DFT results

Q: What does r2SCAN give for cubic IrNaK2H6 [Fm-3m]?
A: The max. NQR freq. (H) is 0.068 MHz.

Q: What does r2SCAN give for tetragonal Al4Au4Ba [P4_2/nmc]?
A: The EFG tensor eigenvalue V_zz for Ba is -6.91 ×10²¹ V/m², the asymmetry parameter η of the Ba EFG tensor is 0.00, the absolute value of eQV_zz/h at the barium nucleus is 39.4 MHz, the max. NQR freq. (Ba) is 19.7 MHz, the EFG tensor eigenvalue V_zz for Al is 0.83 ×10²¹ V/m² and the asymmetry parameter η of the Al EFG tensor is 0.14.

Task: estimate the HSE06 result for the (101) surface of YGeS [P4/nmm] (13.7 Å film) (remark: doubtful: it includes the strain energy of another functional's geometry).
Answer: surface formation energy 0.79 J m⁻²

Q: What does r2SCAN+rVV10 give for amorphous Si80Y14Mg6 oxynitride with 50% N (remark: a learned potential made the glass)?
A: The harmonic vibrational heat capacity per unit mass at 100 K is 0.201 kJ/(kg K), the harmonic vibrational heat capacity per unit mass at 150 K is 0.336 kJ/(kg K), the harmonic vibrational heat capacity per unit mass at 200 K is 0.453 kJ/(kg K), the harmonic vibrational heat capacity per unit mass at 250 K is 0.553 kJ/(kg K), the harmonic vibrational heat capacity per unit mass at 300 K is 0.636 kJ/(kg K) and the harmonic vibrational heat capacity per unit mass at 400 K is 0.759 kJ/(kg K).

Q: What does r2SCAN give for MgLa/6H-SiC(0001)?
A: The interface energy is 0.96 J m⁻².

Task: estimate the HSE06 result for triclinic C20H40CuN6O6 [P-1].
Answer: theoretical energy gap 3.62 eV

Q: What does HSE06 give for Sr2ZrTiO6 [I4/m]?
A: The theoretical energy gap is 4.20 eV.

Q: What does r2SCAN give for rhombohedral Pt3Y2Ca2 [R-3m]?
A: The spectral position of the reflectivity minimum is 660 nm and the minimum reflectance of the dip is 47 %.

Q: What does r2SCAN give for tetragonal SnCd2GeP4 [I-4] (absolute temperature 600 K)?
A: The median MFP of heat-carrying phonons is 130 nm, the thermal-conductivity-weighted median phonon group velocity is 2.4 km/s and the κ-weighted median phonon relaxation time is 48 ps.

Q: What does r2SCAN give for Nb4Pt [R-3m]?
A: The min. optical phonon freq. at Γ (imag. as negative) is 103.7 cm-1.

Task: estimate the r2SCAN+U result for BiNiTaO6 [P42nm].
Answer: per-axis rms displacement of Bi atoms from equilibrium at 0 K 0.027 Å, per-axis rms displacement of Ni atoms from equilibrium at 0 K 0.039 Å, per-axis rms displacement of Ta atoms from equilibrium at 0 K 0.028 Å and per-axis rms displacement of O atoms from equilibrium at 0 K 0.055 Å

Q: What does r2SCAN give for Sc3C2Sb [P63/mmc]?
A: The mean Bader effective charge Q_B of Sc is 1.69 e, the mean Bader effective charge Q_B of C is -2.12 e and the mean Bader effective charge Q_B of Sb is -0.83 e.

Task: estimate the r2SCAN+rVV10 result for amorphous As13Se56Te31 (remark: a learned potential made the glass; this method failed its lab check; its conductivities tend to be low).
Answer: thermal conductivity at 300 K from Allen-Feldman theory 0.135 W/(m·K) and thermal diffusivity α at 300 K 0.109 mm²/s

Q: What does r2SCAN give for rhombohedral ZnSe [R3m]?
A: The min. optical phonon freq. at Γ (imag. as negative) is 50.46 cm-1, the ε_∞ (isotropic average) is 6.332 and the orientationally averaged refractive index in the long-wavelength limit is 2.516.
In experiments on ZnSe (F-43m), the electronic permittivity is 5.7 and the refractive index is 2.66 (wavelength given as 500-600 nm).

Q: What does r2SCAN+rVV10 with HSE06 band edges give for the Lu2O3(100)/AlInN2(010) [wurtzite (10-10)] interface?
A: The valence band discontinuity ΔE_v (positive if higher in Lu2O3) is -1.09 eV and the conduction band discontinuity ΔE_c (positive if higher in Lu2O3) is 2.11 eV.

Q: What does r2SCAN+rVV10 give for non-crystalline B0.9N0.1:H (30 at.% H, density 1.746 g/cm³) (remark: a learned potential made the glass; this method failed its lab check; its conductivities tend to be low)?
A: The κ_AF at 100 K is 0.285 W/(m·K), the κ_AF at 150 K is 0.430 W/(m·K), the κ_AF at 200 K is 0.557 W/(m·K), the κ_AF at 250 K is 0.664 W/(m·K), the κ_AF at 400 K is 0.876 W/(m·K) and the κ_AF at 500 K is 0.954 W/(m·K).